DFT results

Within r2SCAN+rVV10, amorphous (SnO₂)₀.₅₁₅(In₂O₃)₀.₂₂₇(ZnO)₀.₂₅₈ (remark: a learned potential made the glass) is found to have a dens. of 6.57 g/cm^3. Within r2SCAN+rVV10, C₁₂H₇NO₃ (P-1) is found to have a number of 2p electrons per nitrogen atom in filled states of 1.8 and a VBM-referenced center of mass of the occupied N 2p partial DOS of -7.89 eV. Within r2SCAN, RhSrF₅ (P2₁/c) is found to have a shortest Rh–F bond length of 1.95 angstrom and a shortest Sr–F bond length of 2.45 angstrom. Within r2SCAN, Y4GeP3 (Pm-3m) is found to have an average Bader charge of Y of 1.80 e, an average Bader charge of Ge of -1.68 e and an average Bader charge of P of -1.84 e. Within r2SCAN, MoRuScO₆ (P-42₁m) is found to have a mass per unit volume of 5.52 g/cm^3, an energy relative to competing phases of 93 meV per atom, an E_coh per atom of 5.91 eV/atom and a DOS at the Fermi level of 0.13 per eV per atom. Within r2SCAN, Sn₂CuTlS₄ (Cmcm) is found to have a D(E_F) of 0.072 per eV per atom. Interstitial In in LiInSe2 (Pna21) (in the growth that favours it most) was studied in r2SCAN+rVV10 with HSE06 band edges, where its formation energy E_f of the defect with charge +1 for a Fermi level at the top of the valence band equals 0.00 eV, its formation energy E_f of the defect with charge 0 for a Fermi level at the top of the valence band equals 2.58 eV and its formation energy E_f of the defect with charge -1 for a Fermi level at the top of the valence band equals 4.70 eV. Within r2SCAN, Gd2HgC2 (C2/c) is found to have a modulus of the Gd atomic spin moment with SO coupling of 6.90 Bohr magnetons. Within r2SCAN, Cr₃CsS₅ (C2/m) is found to have an electric field gradient V_zz at Cs of -12.1 ×10²¹ V/m², a η_Q(Cs) of 0.47, a magnitude of the Cs quadrupole coupling constant of 1.01 MHz and a highest Cs NQR frequency of 0.211 MHz. Within r2SCAN, YAlO3 (Pmc21) is found to have an electron DOS effective mass of 1.4 mₑ, an effective conduction band density of states (300 K) of 4e+19 per cm³, an energy separation between the two lowest conduction bands of 0.34 eV, a hole effective mass of 1.6 mₑ, a valence band DOS mass of 3.9 mₑ and an effective density of states for holes at T = 300 K of 2e+20 per cm³. Within rVV10, AgInTe2 (I-42d) is found to have a ΔH_f of -0.22 eV/atom. When it is measured, the formation enthalpy is -123 kJ/mol. Within HISS, Ta2Ru (Fmmm) is found to have a volume per atom of 16.3 A^3/atom. Ag2NiI4 (Fmm2) was studied in r2SCAN+U+rVV10 shifted to the HSE06 gap, where its calculated onset energy in excess of the band gap E_g equals 0.19 eV, its E_onset (direct absorption, α = 10/μm) equals 2.32 eV, its direct absorption coefficient at 589 nm equals 0.83 per μm and its ideal PCE at 0.5 μm absorber thickness (direct transitions only) equals 18.4 %. R-3m Sb(0001) deposited on R-3 MgTiO₃(0001) was studied in r2SCAN+rVV10 (remark: this method failed a lab check: work of separation), where its ideal work of separation equals 0.365 J m⁻². Within r2SCAN, GaPd₂Ba (R-3m) is found to have a volume per atom of 23.6 A^3/atom. TaNi4Al3 (P4/mmm) was studied in PBEsol, where its bulk modulus equals 187 GPa.